DFT results

r2SCAN+SOC run on MgAu2SrGe [Imm2] finished: density of states within about 0.2 eV of the Fermi level = 0.446 states/eV per atom
PBEsol run on NiSi2P3 [Imm2] finished: density of states within about 0.2 eV of the Fermi level = 0.234 states/eV per atom, Drude plasma energy (mean over directions) = 2.735 eV, resistivity times mean free path, ρλ (mean over directions) = 32.48 10⁻¹⁶ Ω m²
OFR2 run on auricupride (Cu3Au) finished: density of states within about 0.2 eV of the Fermi level = 0.287 states/eV per atom
MVS run on Ga2PdBa2, (001) surface slab, about 11 Å thick (on the ordered crystal's own axes), with In for the outermost Ga finished: density of states within about 0.2 eV of the Fermi level = 0.857 states/eV per atom
mBEEF run on GaW2Si3 [P4mm] finished: density of states within about 0.2 eV of the Fermi level = 0.313 states/eV per atom
LDA run on NiMn2Ge [P4/mmm] finished: density of states within about 0.2 eV of the Fermi level = 0.931 states/eV per atom, mean Fermi velocity = 2.315 10⁵ m/s, spin polarisation near the Fermi level = 11.82 %, largest spin moment on one atom = 1.731 μB, magnetocrystalline anisotropy (positive for an easy axis) = 0.028 meV/atom, magnetocrystalline anisotropy per volume (positive for an easy axis) = 0.408 MJ/m³
PBEsol run on MnAg8 [I4/mmm] (remark: not the ground state) finished: density of states within about 0.2 eV of the Fermi level = 0.381 states/eV per atom, spin polarisation near the Fermi level = -29.89 %, shear modulus (Hill average) = 33.34 GPa, Young's modulus (Hill average) = 91.39 GPa, elastic constant C11 = 174.8 GPa, elastic constant C12 = 70.86 GPa
rVV10 run on La5C [R-3m] finished: density of states within about 0.2 eV of the Fermi level = 1.267 states/eV per atom
optPBE-vdW run on PbZnAg2Se4 [I-42m], at 3 GPa finished: density of states within about 0.2 eV of the Fermi level = 0.355 states/eV per atom
HSE06 run on GaTaTiC [P-3m1], on the lattice of HfTaGaC finished: density of states within about 0.2 eV of the Fermi level = 0.270 states/eV per atom
PBEsol run on As3Se2 [R-3m] finished: density of states within about 0.2 eV of the Fermi level = 0.451 states/eV per atom
LDA run on InTi3 [Pm-3m] finished: density of states within about 0.2 eV of the Fermi level = 1.095 states/eV per atom
r2SCAN run on Ga2ZrSi [P4/mmm], on the lattice of ZrGa2Al finished: density of states within about 0.2 eV of the Fermi level = 0.468 states/eV per atom, Drude plasma energy (mean over directions) = 7.330 eV, Drude plasma energy (in the basal plane) = 7.158 eV, Drude plasma energy (along c) = 7.664 eV, resistivity times mean free path, ρλ (mean over directions) = 8.823 10⁻¹⁶ Ω m², resistivity times mean free path, ρλ (in the basal plane) = 9.212 10⁻¹⁶ Ω m²
PBEsol run on AgFeCaSi2 [I-4m2] (remark: not the ground state) finished: density of states within about 0.2 eV of the Fermi level = 0.722 states/eV per atom, spin polarisation near the Fermi level = -29.35 %, largest spin moment on one atom = 1.910 μB
HSE06 run on GaSe [Fm-3m] finished: density of states within about 0.2 eV of the Fermi level = 0.392 states/eV per atom, mean Fermi velocity = 10.06 10⁵ m/s
BEEF-vdW run on Ru2Ge [P63/mmc] finished: density of states within about 0.2 eV of the Fermi level = 1.310 states/eV per atom, spin polarisation near the Fermi level = -45.07 %, largest spin moment on one atom = 0.801 μB
HSE06 run on Pt2ZrSe4Te2 [P3m1] finished: density of states within about 0.2 eV of the Fermi level = 0.105 states/eV per atom
HSE06 run on In3As2Sb [P-3m1], -1.2% uniaxial strain along [0001] finished: density of states within about 0.2 eV of the Fermi level = 0.356 states/eV per atom
HSE06 run on (100) Sc5GeTe5 surface [C2/m], 6.0 Å film finished: density of states within about 0.2 eV of the Fermi level = 0.289 states/eV per atom
PBEsol run on GaSr3O [Pm-3m] finished: density of states within about 0.2 eV of the Fermi level = 1.023 states/eV per atom, shear modulus (Hill average) = 19.86 GPa, Young's modulus (Hill average) = 51.59 GPa, elastic constant C11 = 56.16 GPa, elastic constant C12 = 35.97 GPa, elastic constant C44 = 31.17 GPa
LDA run on IrSc2Mg [P4/mmm] finished: density of states within about 0.2 eV of the Fermi level = 0.624 states/eV per atom, mean Fermi velocity = 3.897 10⁵ m/s
mBEEF run on V3Ta2Ge [R-3m] finished: density of states within about 0.2 eV of the Fermi level = 0.915 states/eV per atom
rMGGAC run on InTeS [Cmcm], at 4.5 GPa finished: density of states within about 0.2 eV of the Fermi level = 0.145 states/eV per atom
OFR2 run on IrCr5 [P4/mmm], -3% biaxial strain in the (001) plane (remark: doubtful) finished: density of states within about 0.2 eV of the Fermi level = 0.843 states/eV per atom, spin polarisation near the Fermi level = 14.38 %, largest spin moment on one atom = 1.018 μB
PBEsol run on Zr3Zn [Pmmn] finished: density of states within about 0.2 eV of the Fermi level = 0.962 states/eV per atom
HSE06 run on PtCd2BaSi [I4mm] finished: density of states within about 0.2 eV of the Fermi level = 0.327 states/eV per atom
PBEsol run on Al2B3As3Sb2 [Imm2], (010) surface, 7.5 Å film (remark: doubtful: the cells may differ in a second way, such as a distortion that only some of them made, so their differences needn't come from the stated change) finished: density of states within about 0.2 eV of the Fermi level = 0.198 states/eV per atom
LDA run on Pt2CuPbO6 [Cmmm], on the lattice of PbPdPt2O6 (remark: doubtful: the average over energy may be far from the value at the Fermi level itself, and can even change the other way) finished: density of states within about 0.2 eV of the Fermi level = 0.635 states/eV per atom
r2SCAN run on NiRh2V [P4/mmm], on the lattice of TiRh2Ni (remark: doubtful) finished: density of states within about 0.2 eV of the Fermi level = 0.580 states/eV per atom, mean Fermi velocity = 3.573 10⁵ m/s, spin polarisation near the Fermi level = -50.63 %, largest spin moment on one atom = 0.700 μB
HSEsol run on AlCuNi [Imma] (remark: doubtful: the k-mesh, or the interpolation on it, may be too coarse) finished: density of states within about 0.2 eV of the Fermi level = 0.374 states/eV per atom
LDA run on NiIr2 [P-3m1], +2% uniaxial strain along [11-20], other dimensions held finished: density of states within about 0.2 eV of the Fermi level = 1.360 states/eV per atom, mean Fermi velocity = 3.793 10⁵ m/s, largest spin moment on one atom = 0.000 μB
r2SCAN run on ε-TaN [P-62m], +0.8% biaxial strain in the (0001) plane finished: density of states within about 0.2 eV of the Fermi level = 0.087 states/eV per atom, energy relative to the unstrained cell = 3.190 meV/atom, mean in-plane stress, positive in tension = 5.586 GPa